Computed values

AlB$_{5}$As$_{6}$ (Pm, no. 6) | PET-OMat-S (machine-learned potential) | volume of the conventional unit cell: 185.9 Å³ | number of formula units Z: 1
CdTe$_{2}$ (P$\bar{4}$2$_{1}$m, no. 113) | r²SCAN+rVV10 | volume of the unit cell (6 atoms): 199.2 Å³
bismuth indate (Pnma, no. 62) | DFT-PBEsol | unit-cell volume: 273.2 Å³ | number of atoms in the cell: 20
stannite-type copper manganese tin sulfide | DFT-PBEsol | conventional cell volume: 313.7 Å³ | number of formula units Z: 2